Calculated properties

[r2SCAN + SOC] IrYGe2 [Immm] (remark: The undoped crystal's own electrons and holes change the coefficient by 10 μV/K or more up to 10²¹ per cm³ at 300 K, up to 10²¹ at 600 K and up to 10²¹ at 900 K, and the second set's often at heavier doping and lower temperature too. Those values, of which some even have their sign reversed, hang on the overlap, and on giving electrons and holes the same relaxation time. HSE06 gives these bands no gap): intrinsic conductivity normalised by the relaxation time τ at 300 K = 180 ×10¹⁸ per Ω m s, intrinsic conductivity normalised by the relaxation time τ at 600 K = 180 ×10¹⁸ per Ω m s, intrinsic conductivity normalised by the relaxation time τ at 900 K = 180 ×10¹⁸ per Ω m s
[HSE06 + SOC] AgLaBaTe2S [Cmcm]: intrinsic conductivity normalised by the relaxation time τ at 900 K = 0.00074 ×10¹⁸ per Ω m s